Calculated properties

When a substitutional Se impurity at the P site in tetragonal SrGe₂P₂ (space group P4₂mc) is calculated with r2SCAN with HSE06 band edges, the charge-state transition level (+1/0) referenced to the VBM is 1.11 eV and the charge-state transition level (+1/0) under the CBM is 0.01 eV.
When SbAs3Se8 (space group Cm) is calculated with HSE06+D3(BJ), the calculated energy band gap is 1.00 eV.